At the rev-vdW-DF2 level, TaPtSe4 [P2/m] shows a volume of the conventional unit cell of 138.5 Å³ and a number of formula units Z of 1.

At the r²SCAN level, GaAl3Sb4 [P-4m2] shows a volume of the conventional unit cell of 234.5 Å³ and a number of formula units Z of 1.

According to r²SCAN, NbMn [Pm-3m] has a volume of the conventional unit cell (Z = 1) of 28.42 Å³ and a volume per atom of 14.21 Å³.

According to r²SCAN+D3(BJ), Al2AsPSe8 [C2] (remark: doubtful: it relaxed to a cell whose proportions differ from the given one's by over 8%) has a volume of the conventional unit cell (24 atoms) of 647.4 Å³.

At the r²SCAN level, La2Au3Sn [Pmm2] shows a volume of the conventional unit cell of 151.0 Å³ and a number of formula units Z of 1.

At the r²SCAN level, Cu4Ag [I4/m] shows a volume of the conventional unit cell of 126.9 Å³, a number of atoms in the cell of 10 and a volume per atom of 12.69 Å³.

According to r²SCAN, CaLa7Y4 [P-1] has a volume of the conventional unit cell (Z = 1) of 447.0 Å³.

According to GGA-PBEsol, Ti2Nb6B [Cmcm] has a volume of the conventional unit cell of 567.7 Å³, a number of formula units Z of 4 and a volume per atom of 15.77 Å³.

At the GGA-PBEsol level, CuAu-ordered AlGaAs2 shows a volume of the conventional unit cell (4 atoms) of 91.26 Å³.

At the r²SCAN+rVV10 level, Pd3CrTe8 [C2/m] shows a volume of the conventional unit cell of 599.8 Å³, a number of atoms in the cell of 24 and a volume per atom of 24.99 Å³.

According to r²SCAN-L, NbSi [Pnma] has a volume of the conventional unit cell of 123.2 Å³ and a number of formula units Z of 4.

At the optB86b-vdW level, Rh7Co [Fm-3m] (remark: not the ground state) shows a volume of the conventional unit cell of 430.9 Å³ and a number of atoms in the cell of 32.

According to HSE, Ba2Cu2Cd2S5 [C2/m] has a volume of the conventional unit cell of 514.6 Å³, a number of formula units Z of 2 and a volume per atom of 23.39 Å³.

At the r²SCAN+SOC level, Nb3Ti2Mo2 [R-3m] shows a volume of the conventional unit cell (hexagonal axes) of 354.4 Å³ and a number of formula units Z of 3.

At the TM level, TiAl2 [P6222] shows a volume of the conventional unit cell of 147.8 Å³ and a number of atoms in the cell of 9.

According to r²SCAN, Li2Te (dilithium telluride) [P4/nmm] has a volume of the conventional unit cell (Z = 2) of 129.7 Å³.

According to GFN1-xTB (tight binding), Sn2SiGe4C [Cm] has a volume of the conventional unit cell of 339.5 Å³ and a number of formula units Z of 2.

At the PET-OMat-S (machine-learned potential) level, ZrTaC2 [R-3m] shows a volume of the conventional unit cell (hexagonal axes, 12 atoms) of 144.5 Å³.

At the PET-OMAD-S (machine-learned potential) level, SiC (carborundum) [P-6m2] shows a volume of the conventional unit cell (2 atoms) of 17.80 Å³ and a volume per atom of 8.900 Å³.

At the r²SCAN level, HfSi (hafnium monosilicide) [Cmmm] shows a volume of the conventional unit cell of 69.89 Å³, a number of formula units Z of 2 and a volume per atom of 17.47 Å³.

At the r²SCAN+rVV10 level, Ag8Cd3MnSn3SiTe12S4 [Pm] shows a volume of the conventional unit cell (32 atoms) of 955.5 Å³ and a volume per atom of 29.86 Å³.

According to SevenNet-l3i5 (machine-learned potential), HfV3CN3 [Amm2] has a volume of the conventional unit cell of 153.3 Å³ and a number of formula units Z of 2.

According to r²SCAN, TiWSn2 [P21/m] has a volume of the conventional unit cell of 163.1 Å³ and a number of formula units Z of 2.

According to r²SCAN, Sr3V2MoGe3 [Pmmn] has a volume of the conventional unit cell of 446.0 Å³ and a number of atoms in the cell of 18.